InGa3Al3Sb7 [No. 160]
functional: r2SCAN
unit-cell volume (hexagonal axes, 42 atoms): 1260 Å³

CaGa4 [I4/mmm]
functional: LDA
conventional cell volume (10 atoms): 191.3 Å³

UCo2Si2 [Fmmm]
functional: PET-OMat-S (machine-learned potential)
cell volume: 288.3 Å³
number of atoms in the cell: 20

Hf4Zr2C3N3 [Cm]
functional: r2SCAN
cell volume (24 atoms): 294.0 Å³

lithium borocarbide [No. 64]
functional: r2SCAN
unit cell volume: 202.1 Å³
number of atoms in the cell: 24

Li3CuO2 [No. 122]
functional: r2SCAN
unit-cell volume: 210.7 Å³
number of atoms in the cell: 24
volume per atom: 8.780 Å³

HfNb3Se2 [No. 12]
functional: r²SCAN+rVV10
unit-cell volume (48 atoms): 959.5 Å³

FeCo3Al2 [No. 123]
functional: HSE06
unit cell volume (Z = 1): 69.89 Å³

K3DyF6 [No. 162]
functional: r2SCAN
unit cell volume: 249.1 Å³
number of atoms in the cell: 10

CdZnTe2 [No. 115]
functional: PBEsol
unit cell volume: 123.9 Å³
number of formula units Z: 1

Mg2InN [No. 63]
functional: r2SCAN
unit cell volume: 268.6 Å³
number of atoms in the cell: 16

YBa2Cu3O7 [No. 47]
functional: r2SCAN
unit-cell volume (13 atoms): 172.1 Å³
volume per atom: 13.24 Å³

Li2SrSnS4 [No. 121]
functional: r2SCAN
unit cell volume (16 atoms): 358.9 Å³

Y2NiMg [No. 123]
functional: PBEsol
cell volume V: 90.83 Å³
number of atoms in the cell: 4

HgZn4S2Te3 [No. 160]
functional: BEEF-vdW
volume of the unit cell (hexagonal axes, 30 atoms): 828.1 Å³

Ca2SrCl6 [No. 189]
functional: Hartree-Fock
unit cell volume: 238.5 Å³
number of atoms in the cell: 9

Na2SnSe3 [No. 14]
functional: HSE06
unit cell volume: 696.2 Å³
number of atoms in the cell: 24

W3S7O2 [No. 65]
functional: PET-MAD-S 1.6 (machine-learned potential)
unit cell volume (24 atoms): 582.3 Å³
volume per atom: 24.26 Å³

VMoC [No. 119]
functional: PBE
volume of the unit cell (12 atoms): 144.2 Å³

Sr2RuHfO6 [No. 87]
functional: MACE-MPA-0 (machine-learned potential)
unit cell volume: 265.4 Å³
number of atoms in the cell: 20

SnBiF5 [No. 15]
functional: r2SCAN
cell volume V (28 atoms): 560.5 Å³

Co4Cu3Ag [No. 187]
functional: EAM (force field)
cell volume (Z = 1): 98.19 Å³

Cs2ZnSi [No. 63]
functional: r2SCAN
volume of the conventional unit cell (Z = 4): 609.6 Å³

Na2LiNbO4 [No. 13]
functional: r2SCAN
unit cell volume (Z = 2): 176.0 Å³
volume per atom: 11.00 Å³

Sc6BiSb2Se3 [No. 12]
functional: PET-MAD-S 1.6 (machine-learned potential)
conventional cell volume: 553.9 Å³
number of formula units Z: 2

LiO3Br [R3m]
functional: PBE
unit cell volume (hexagonal axes, 15 atoms): 260.2 Å³

RuTeSe [No. 31]
functional: r2SCAN
volume of the unit cell: 124.5 Å³
number of atoms in the cell: 6

Pb4SSe3 [Pmm2]
functional: rev-vdW-DF2
unit cell volume: 229.3 Å³
number of formula units Z: 1

Ca3CoMnO6 [No. 167]
functional: PET-OMat-S+D3(BJ) (machine-learned potential)
volume of the conventional unit cell (hexagonal axes): 763.8 Å³
number of formula units Z: 6

Al2SSe2 [No. 44]
functional: HSE06
volume of the conventional unit cell: 244.9 Å³
number of atoms in the cell: 10
volume per atom: 24.49 Å³

Ca6Al2O [No. 225]
functional: r2SCAN
unit cell volume: 960.1 Å³
number of formula units Z: 4

palladium
functional: PBE
unit cell volume (4 atoms): 61.14 Å³
volume per atom: 15.28 Å³